Boltzmann equation in r²SCAN+U gives delafossite AgFeO2 (R-3m) (temperature: 300) a r2SCAN+U average phonon linewidth-to-frequency ratio at 300 K of 1.7 % and a proportion of κ_lat due to intermode phonon tunnelling at 300 K (Boltzmann transport, r²SCAN+U) of 0.68 %.